DFT results

Crystal & Symmetry & Functional & Result \\
\hline
1T-tantalum(IV) selenide & - & LDA & volume of the conventional unit cell (Z = 1) 61.33 Å³ \\
Mg2HfZn3 & P4/mmm & PET-MAD-S 1.6 (machine-learned potential) & unit-cell volume (Z = 1) 104.2 Å³ \\
AgPN2 & I-42d & TM & volume of the unit cell 175.4 Å³; number of formula units Z 4 \\
PbSnSeTe & Pmn2_1 & rev-vdW-DF2 & unit cell volume (8 atoms) 248.9 Å³ \\